PdPt5Te12 (space group C2/m) was studied in r2SCAN+rVV10, where its nearest-neighbour Pt–Te distance equals 2.68 angstrom and its nearest-neighbour Pd–Te distance equals 2.71 angstrom.
Within r2SCAN+U, Ac2 Nb1 O6 V1 (space group No. 148) is found to have a nearest-neighbour Nb–O distance of 2.05 angstrom, a nearest-neighbour V–O distance of 2.11 angstrom and a nearest-neighbour Ac–O distance of 2.54 angstrom.
Cu1 F6 Ga1 Na1 (space group No. 163) was studied in r2SCAN meta-GGA, where its nearest-neighbour Ga–F distance equals 1.90 angstrom, its nearest-neighbour Cu–F distance equals 2.03 angstrom and its nearest-neighbour Na–F distance equals 2.32 angstrom.
Sr2NpSe4 (space group Pbam) was studied in r2SCAN+rVV10, where its nearest-neighbour Np–Se distance equals 2.77 angstrom and its nearest-neighbour Sr–Se distance equals 3.08 angstrom.